Computed values

Rb<sub>2</sub>SbB<sub>3</sub>O<sub>8</sub> in P2<sub>1</sub>/c, monoclinic was studied in r2SCAN, where its Pugh's ratio B/G equals 1.75, its longitudinal sound velocity equals 5.15 km/s, its sound velocity v<sub>T</sub> (shear mode) equals 2.94 km/s, its v<sub>m</sub> equals 3.26 km/s, its characteristic Debye temperature Θ equals 409 K and its theoretical minimum κ<sub>L</sub> equals 1.1 W m⁻¹ K⁻¹.
Within r2SCAN, elpasolite YNaRb<sub>2</sub>F<sub>6</sub> is found to have a Pugh's ratio B/G of 1.79, a longitudinal sound velocity of 4.32 km/s, a sound velocity v<sub>T</sub> (shear mode) of 2.44 km/s, a v<sub>m</sub> of 2.72 km/s, a characteristic Debye temperature Θ of 313 K and a theoretical minimum κ<sub>L</sub> of 0.77 W m⁻¹ K⁻¹.
Hg3Se2Cl2 in I213 was studied in r2SCAN+rVV10, where its Pugh's ratio B/G equals 4.60, its longitudinal sound velocity equals 2.20 km/s, its sound velocity v<sub>T</sub> (shear mode) equals 0.90 km/s, its v<sub>m</sub> equals 1.02 km/s, its characteristic Debye temperature Θ equals 102 K and its theoretical minimum κ<sub>L</sub> equals 0.25 W m⁻¹ K⁻¹.
Within r2SCAN, Ru<sub>2</sub>TaP in Pnma, orthorhombic (remark: metallic, and in good metals electrons carry most of the heat) is found to have a Pugh's ratio B/G of 1.88, a longitudinal sound velocity of 6.21 km/s, a sound velocity v<sub>T</sub> (shear mode) of 3.47 km/s, a v<sub>m</sub> of 3.86 km/s, a characteristic Debye temperature Θ of 476 K and a theoretical minimum κ<sub>L</sub> of 1.3 W m⁻¹ K⁻¹.
eta-carbide Mn<sub>3</sub>W<sub>3</sub>C was studied in r2SCAN (remark: metallic, and in good metals electrons carry most of the heat), where its Pugh's ratio B/G equals 1.44, its longitudinal sound velocity equals 5.41 km/s, its sound velocity v<sub>T</sub> (shear mode) equals 3.25 km/s, its v<sub>m</sub> equals 3.59 km/s, its characteristic Debye temperature Θ equals 458 K and its theoretical minimum κ<sub>L</sub> equals 1.2 W m⁻¹ K⁻¹.
BaIn in I4/mmm was studied in r2SCAN (remark: metallic, and in good metals electrons carry most of the heat), where its Pugh's ratio B/G equals 1.89, its longitudinal sound velocity equals 2.81 km/s, its sound velocity v<sub>T</sub> (shear mode) equals 1.57 km/s, its v<sub>m</sub> equals 1.75 km/s, its characteristic Debye temperature Θ equals 155 K and its theoretical minimum κ<sub>L</sub> equals 0.30 W m⁻¹ K⁻¹.
Within r2SCAN+rVV10, plumboselite (Pb<sub>3</sub>O<sub>5</sub>Se) in Cmc2<sub>1</sub>, orthorhombic is found to have a Pugh's ratio B/G of 1.90, a longitudinal sound velocity of 2.88 km/s, a sound velocity v<sub>T</sub> (shear mode) of 1.60 km/s, a v<sub>m</sub> of 1.79 km/s, a characteristic Debye temperature Θ of 204 K and a theoretical minimum κ<sub>L</sub> of 0.50 W m⁻¹ K⁻¹.
Within r2SCAN+rVV10, MgPSeS<sub>2</sub> in C2/m, monoclinic is found to have a Pugh's ratio B/G of 1.61, a longitudinal sound velocity of 4.17 km/s, a sound velocity v<sub>T</sub> (shear mode) of 2.43 km/s, a v<sub>m</sub> of 2.70 km/s, a characteristic Debye temperature Θ of 286 K and a theoretical minimum κ<sub>L</sub> of 0.64 W m⁻¹ K⁻¹.